Computed values

We ran HSE06 on Fe2S3 (P21/m) (remark: doubtful: it relaxed to a cell whose proportions differ from the given one's by over 8%) and found that its cell volume V is 155.8 Å³, its number of formula units Z is 2 and its volume per atom is 15.58 Å³.
When Pt3TeO6 (R3) is calculated with PBE, the unit cell volume (hexagonal axes) is 409.4 Å³ and the number of atoms in the cell is 30.
When Ca6AuIn3 (P21/m) is calculated with r²SCAN, the volume of the conventional unit cell is 583.2 Å³, the number of atoms in the cell is 20 and the volume per atom is 29.16 Å³.
When CuSnO2 (P4/nmm) is calculated with MACE-MPA-0 (machine-learned potential), the unit cell volume (Z = 2) is 131.8 Å³.
We ran optB88-vdW on AlSbO4 (aluminum antimonate) (C2/m) and found that its cell volume V is 300.4 Å³ and its number of formula units Z is 4.
We ran PBEsol on Co5Si (Cmmm) and found that its volume of the conventional unit cell (Z = 2) is 123.2 Å³ and its volume per atom is 10.27 Å³.
When FeB-type manganese monoboride (Pnma) is calculated with PBE, the volume of the unit cell (Z = 4) is 67.03 Å³.
We ran PBEsol on HfSnPt2S8 (C2/m) and found that its unit cell volume (24 atoms) is 505.1 Å³.
When NaMgAsO4 (I-4) is calculated with TM, the unit cell volume (14 atoms) is 209.8 Å³.
We ran r2SCAN+rVV10 on Li5Al6H4 (P-3m1) and found that its unit cell volume (15 atoms) is 176.5 Å³ and its volume per atom is 11.77 Å³.
When Sc3In2N5 (R-3m) is calculated with PET-OMat-S (machine-learned potential), the unit cell volume (hexagonal axes) is 363.8 Å³ and the number of formula units Z is 3.
We ran PBEsol on zinc-blende indium phosphide (F-43m) and found that its cell volume V is 203.2 Å³ and its number of atoms in the cell is 8.